AgCrHfS<sub>4</sub> (space group Imma, #74) was studied in DFT-r2SCAN, where its mean Cr spin magnetic moment including the spin polarization it induces equals 3 Bohr magnetons.

Interstitial Sb in Al2SbAs (space group P-4m2) (in the growth that favours it most) was studied in r²SCAN+rVV10 with HSE06 band edges, where its E<sub>form</sub> (E<sub>F</sub> at midgap) equals 3.40 eV.

K<sub>3</sub>PaPu<sub>2</sub>S<sub>6</sub> (space group C2/m, #12) was studied in r²SCAN+rVV10, where its Pu 5f orbital occupancy per atom equals 5.5, its barycentre of the filled part of the Pu 5f band referenced to the Fermi energy equals -0.92 eV, its S 3p orbital occupancy per atom equals 4.7 and its barycentre of the filled part of the S 3p band referenced to the Fermi energy equals -3.94 eV.

Within TASK, Br substituting for O (2-fold site) in YC3O6H3 (space group R3m) (1 in 12) is found to have a calculated widest DOS gap near the Fermi level E<sub>F</sub> of 3.146 eV and a calculated energy separation between the highest filled and lowest empty states of 1.876 eV.

Within DFT-r2SCAN, Ca<sub>2</sub>MgCrN<sub>4</sub> (space group Pmn2<sub>1</sub>, #31) is found to have a Mg quadrupolar coupling constant C<sub>Q</sub> (absolute value) of 3.00 MHz, a maximum magnesium nuclear quadrupole resonance (NQR) frequency of 0.884 MHz, an EFG V<sub>zz</sub> (Cr) of 2.89 ×10²¹ V/m², a (V<sub>xx</sub> − V<sub>yy</sub>)/V<sub>zz</sub> at the Cr site of 0.69, a Cr quadrupolar coupling constant C<sub>Q</sub> (absolute value) of 10.5 MHz and a maximum chromium nuclear quadrupole resonance (NQR) frequency of 5.64 MHz.

Within DFT-r2SCAN, Ba<sub>3</sub>YAl<sub>2</sub>O<sub>8</sub> (space group P2/c, #13) is found to have a CBM effective mass of 2.80 m_e.

Ba<sub>2</sub>PtP<sub>2</sub> (space group C2/m, #12) was studied in r²SCAN+rVV10, where its electronic density of states at the Fermi level N(E<sub>F</sub>) equals 0.40 per eV per atom.

K<sub>3</sub>SrF<sub>5</sub> (space group Cmcm, #63) was studied in DFT-r2SCAN, where its ρ equals 2.86 g/cm³, its formation energy with respect to competing phases equals 73 meV/atom and its cohesive energy equals 4.26 eV per atom.

Within DFT-r2SCAN, Na6(AsF6)F6 (space group P-1) is found to have a magnetization of 0.046 T.

ErRuSi (space group Pnma, #62) was studied in DFT-r2SCAN, where its N_5d(E<sub>F</sub>) of Er in states/(eV·Er atom) equals 0.71, its N_4d(E<sub>F</sub>) of Ru in states/(eV·Ru atom) equals 0.81 and its N_3p(E<sub>F</sub>) of Si in states/(eV·Si atom) equals 0.49.

Pt<sub>5</sub>Se<sub>6</sub>Te<sub>4</sub> (space group P3m1, #156) (uniaxial [11-20] strain of +2.25%) was studied in r²SCAN+D3(BJ), where its lowest zone-centre optic mode frequency (negative when imaginary) equals 21.54 cm^-1.

CaIrPt (space group Imma, #74) was studied in DFT-r2SCAN, where its absorptive part of the interband relative permittivity at 3 eV equals 11 and its absorptive part of the interband relative permittivity at 5 eV equals 5.5.

Pb<sub>2</sub>SnGeAs<sub>4</sub> (space group I-4, #82) was studied in DFT-r2SCAN, where its lowest zone-centre optic mode frequency (negative when imaginary) equals 36.32 cm^-1.

InGa<sub>4</sub>AlSb<sub>6</sub> (space group P3m1, #156) was studied in DFT-r2SCAN, where its lowest zone-centre optic mode frequency (negative when imaginary) equals 28.51 cm^-1.

Within DFT-PBEsol, the (010) surface of CaRuGa2 (space group Pnma) (10.2 Å film) is found to have a vacuum work function of 3.91 eV.

HfMnCrO<sub>6</sub> (space group P312, #149) was studied in DFT-PBEsol, where its net spin moment equals 0.56 μB per atom.

ScInGaN<sub>3</sub> (space group Cm, #8) was studied in MS0, where its calculated widest DOS gap near the Fermi level E<sub>F</sub> equals 1.546 eV and its calculated energy separation between the highest filled and lowest empty states equals 1.546 eV.

Within r²SCAN+U shifted to the HSE06 gap, YFeIrO6 (space group P-31c) is found to have an ordinary refractive index at 589 nm of 3.20 and a c-axis refractive index at 589 nm of 3.18.

Co<sub>8</sub>Ni (space group I4/mmm, #139) was studied in HSE12s (remark: doubtful: it relaxed to a cell whose proportions differ from the given one's by over 8%), where its volume per atom equals 12.4 A^3/atom.

Within DFT-r2SCAN, ytterbium rhodium silicide (space group I4/mmm, #139) is found to have a plasma frequency of 3.99 eV, a Fermi velocity v<sub>F</sub> (rms) of 3.72 ×10⁵ m/s, a product of electrical resistivity ρ and carrier mean free path λ of 14.8 ×10⁻¹⁶ Ω m², a minimum plasma frequency of 3.53 eV, a largest principal plasma frequency of 4.78 eV and a ρλ product along the best axis of 10.9 ×10⁻¹⁶ Ω m².

Within DFT-r2SCAN, CoSbSe (space group Pca2<sub>1</sub>, #29) is found to have a modulus of elasticity in shear of 85 GPa and a Young's modulus (Y) of 202 GPa.

NbPtSi/Ga<sub>2</sub>AsP(001) was studied in DFT-r2SCAN, where its interface energy E<sub>int</sub> equals 1.17 J/m^2.

Within DFT-r2SCAN, TiV5 (space group Cmmm) is found to have a volume per atom of 14.3 A^3/atom.

Within DFT-r2SCAN, (HBr)(Br<sub>2</sub>) (space group P-1, #2) is found to have a r2SCAN-calculated gap in the absence of spin-orbit effects of 1.79 eV.

La<sub>3</sub>TaO<sub>7</sub> (space group Cmmm, #65) was studied in DFT-r2SCAN, where its hole effective mass along c equals 1.2 m_e, its a-axis hole mass m<sub>h</sub>,a equals 2.3 m_e and its m*<sub>h</sub>,b equals 3.6 m_e.

ScMgZn (space group P-62m) was studied in DFT-r2SCAN, where its Mg quadrupolar coupling constant C<sub>Q</sub> (absolute value) equals 2.94 MHz and its maximum magnesium nuclear quadrupole resonance (NQR) frequency equals 0.836 MHz.

Sc<sub>2</sub>AlCrO<sub>6</sub> (space group R3, #146) was studied in r²SCAN+U, where its Cr quadrupolar coupling constant C<sub>Q</sub> (absolute value) equals 0.142 MHz and its maximum chromium nuclear quadrupole resonance (NQR) frequency equals 0.071 MHz.

LaRuZn<sub>2</sub> (space group C2/c, #15) was studied in DFT-r2SCAN, where its formation energy per atom equals -0.34 eV per atom.

wurtzite boron phosphide (space group P6<sub>3</sub>mc, #186) ((0001) in-plane biaxial strain of -1%) was studied in DFT-r2SCAN, where its elastic strain energy equals 3.753 meV/atom and its average in-plane stress (σ<sub>xx</sub> + σ<sub>yy</sub>)/2 (tensile > 0) equals -5.071 GPa.

Within DFT-r2SCAN, Y<sub>5</sub>Ga<sub>2</sub>B<sub>8</sub> (space group P4/mbm, #127) is found to have a B–B nearest-neighbor distance of 1.76 Å, a Ga–Ga nearest-neighbor distance of 2.39 Å and a NN Y–B separation of 2.64 Å.

Within r²SCAN+rVV10 with HSE06 band edges, interstitial H in PrOBr (space group P4/nmm) (in the growth that favours it most) is found to have a ΔE<sub>f</sub>(q = +1) with the Fermi energy at the VBM of -1.17 eV, a ΔE<sub>f</sub>(q = 0) with the Fermi energy at the VBM of 3.21 eV and a ΔE<sub>f</sub>(q = -1) with the Fermi energy at the VBM of 6.15 eV.

Within DFT-r2SCAN, Ti<sub>4</sub>Fe<sub>5</sub>Al (space group P4/mmm, #123) is found to have a reflectance at 450 nm of 59 %, a reflectance at 550 nm of 58 %, a reflectance at 633 nm of 56 % and a reflectance at 650 nm of 56 %.